DFT (PBEsol) predicts that InAl5As2Sb4 in P3m1 has a unit cell volume (Z = 1) of 334.1 Å³. DFT (r2SCAN) gives orthorhombic TaRh2Cu in Pmmm, #47 a volume of the conventional unit cell of 57.13 Å³ and a number of atoms in the cell of 4. r²SCAN+rVV10 gives trigonal AgScSe2 in P-3m1, #164 a cell volume (4 atoms) of 86.04 Å³ and a volume per atom of 21.51 Å³. HISS gives tetragonal Rh2CuAl in P4/mmm, #123 a volume of the conventional unit cell of 51.16 Å³ and a number of formula units Z of 1. DFT (r2SCAN) predicts that cubic Mg3As2 in Ia-3, #206 has a conventional cell volume (80 atoms) of 1881 Å³. hybrid DFT (HSE06) gives tetragonal La2FeIr4Pb3 in P-4m2, #115 a conventional cell volume of 219.7 Å³ and a number of formula units Z of 1. DFT (PBEsol) gives AgGaSeS in I212121 a unit cell volume (16 atoms) of 363.7 Å³ and a volume per atom of 22.73 Å³. r²SCAN+U+rVV10 gives Rb2CrBrCl3 in Aea2 a cell volume (28 atoms) of 826.3 Å³ and a volume per atom of 29.51 Å³. DFT (r2SCAN) gives tetragonal CdZn3Mn4S8 in P-4, #81 a unit cell volume of 338.2 Å³ and a number of atoms in the cell of 16. r²SCAN+rVV10 predicts that tetragonal HfFeNiSi2 in I-4m2, #119 has a unit cell volume (Z = 2) of 131.7 Å³ and a volume per atom of 13.17 Å³. DFT (r2SCAN) predicts that monoclinic RbTl4Cl5 in P2_1, #4 has a volume of the unit cell of 2596 Å³ and a number of atoms in the cell of 80. DFT (r2SCAN) predicts that orthorhombic NiPdB in Pmn2_1, #31 has a unit cell volume of 66.78 Å³, a number of atoms in the cell of 6 and a volume per atom of 11.13 Å³. DFT (r2SCAN) predicts that orthorhombic Sc2IrCoGa4 in Amm2, #38 has a conventional cell volume of 257.1 Å³, a number of formula units Z of 2 and a volume per atom of 16.07 Å³. DFT (PBEsol) gives rhombohedral Be2NiPdO6 in R3, #146 (remark: doubtful: it relaxed to a cell whose proportions differ from the given one's by over 8%) a unit cell volume (hexagonal axes, 30 atoms) of 257.5 Å³ and a volume per atom of 8.583 Å³. r²SCAN+D4 predicts that tetragonal BiZrCl6 in I4/m, #87 has a unit cell volume (Z = 4) of 915.5 Å³. DFT (r2SCAN) gives chalcopyrite CuGaS2 in I-42d a volume of the conventional unit cell (Z = 4) of 297.5 Å³. DFT (PBEsol) gives orthorhombic SnHfO4 in Pmn2_1, #31 a unit-cell volume of 148.1 Å³ and a number of atoms in the cell of 12. DFT-LDA predicts that orthorhombic WVGe2 in Pmm2, #25 has a cell volume V of 57.99 Å³ and a number of formula units Z of 1. r²SCAN+rVV10 gives Pt2AgCu3 in P4/mmm a volume of the unit cell of 81.25 Å³ and a number of atoms in the cell of 6. DFT (PBE) gives monoclinic Te5Se in C2, #5 a conventional cell volume of 406.3 Å³ and a number of formula units Z of 2. r²SCAN+rVV10 predicts that orthorhombic Sr3BiAs in Pmmn, #59 has a volume of the unit cell (Z = 2) of 358.9 Å³. DFT (r2SCAN) gives C15 HfW2 a unit cell volume of 434.9 Å³ and a number of formula units Z of 8. hybrid DFT (HSE06) predicts that cubic TiFeCoGa in F-43m, #216 has a cell volume (Z = 4) of 189.7 Å³ and a volume per atom of 11.85 Å³. DFT (r2SCAN) predicts that monoclinic LiAlB4C4 in P2_1/c, #14 has a volume of the unit cell of 166.8 Å³ and a number of atoms in the cell of 20.